DFT results

In3AlP2As2 (space group Cmm2) by QSGW => computed smallest direct gap 1.659 eV
ScPd6Ge (space group Amm2) by r2SCAN meta-GGA => ρλ product along the least favorable axis 17.5 ×10⁻¹⁶ Ω m²
(001) TaNb₂ surface (space group I4/mmm, #139), 19.7 Å film by HSE06 hybrid DFT => computed electronic band gap 0.0 eV
EuScAs (space group I4/mmm, #139) by r2SCAN meta-GGA => m(Eu) 6.97 μ_B, m(Sc) 0.43 μ_B, m(As) -0.10 μ_B
NiCr3(PO4)4 (space group Pm) by r2SCAN+U => computed dE_g^dir/d ln V 1.66 eV, logarithmic volume derivative of the magnetic moment 0.14, B 84.1 GPa
ZnCrO4 (space group Cmcm) by DD-r2SCANH with spin-orbit coupling => computed electronic band gap 4.1 eV
AuTi₃N₂ (space group P6₃/mmc, #194) by r2SCAN meta-GGA => fraction of daylight transmitted by a 10-nm-thick film 23 %, width of the hyperbolic region 0.00 eV, mean ε2 over 800–2500 nm (interband only, no Drude term) 45
Mg8Ga3Ge2 (space group Cmmm) by r2SCAN meta-GGA (remark: metallic, and in good metals electrons carry most of the heat) => B/G ratio 1.56, longitudinal sound velocity 5.32 km s⁻¹, transverse sound velocity 3.13 km s⁻¹, mean sound velocity v_m 3.47 km s⁻¹, T_Debye 375 K, lower limit of lattice thermal conductivity 0.85 W/(m·K)
Sc₂Pt₄ZnSi₃ (space group P-4m2, #115) by r2SCAN meta-GGA => DOS at the Fermi level 0.58 per eV per atom
K₂PO₃F (potassium monofluorophosphate) (space group Pnma, #62) by r2SCAN meta-GGA => shear modulus G 15 GPa, elastic modulus 39 GPa
(111) BaMgCoF₆ surface (space group C2/c, #15), F-terminated, with F and Mg beneath, from the bulk band edges by HSE06 hybrid DFT => conduction band minimum below the vacuum level 1.7 eV
Co₂Ni₃Ag (space group P4/mmm, #123) by SevenNet-0 (machine-learned potential) => formation energy 0.1 eV per atom